Computed values

Crystal; Space group; Functional; Remark; Total magnetic moment per atom [μ_B/atom]
Li4PdH4; #63; r²SCAN; -; 0.0
HgRuBr2F4; #12; r²SCAN+rVV10; -; 0.0
Pd2TeSe6; #148; DFT-LDA; -; 0.0
RhSe3; #12; r²SCAN+D4; -; 0.0
rhombohedral GeTe; -; r²SCAN; -; 0.0
MnFeIr2; #123; GGA-PBE; -; 0.0
WNiBe; Pnma; GGA-PBE; -; 0.0
Li2YbIn; #225; GGA-PBE; -; 0.0
GaSiO2(PO4); #1; r²SCAN; -; 0.0
Fe2HfAl; #225; r²SCAN; -; 0.0
Mg3SiS4I2; #5; r²SCAN; -; 0.0
Ta4WGe3B; #63; GGA-PBE; -; 0.0
Li4Mg3GeAs2; P3m1; r²SCAN; -; 0.0
TaO2Cl; P21/c; r²SCAN; -; 0.0
BeFe4S5; #85; r²SCAN+rVV10; -; 0.0
VZr2N3; I4/mmm; r²SCAN; not the ground state; 0.4
CdZrO3; R3c; r²SCAN; -; 0.0
Ba3Al2P4; C2/c; r²SCAN+rVV10; -; 0.0
CaNi(SeO3)2; #15; r²SCAN+U; the magnetic order is undecided; 0.2
Y2Co3Al; #152; r²SCAN; -; 0.6
TiNF; #59; r²SCAN+rVV10; -; 0.0
AgP2; #14; r²SCAN; -; 0.0
Ba5O4(O2); #8; r²SCAN; -; 0.0
ThCr2Si2-type BaPd2As2; -; r²SCAN+rVV10; -; 0.0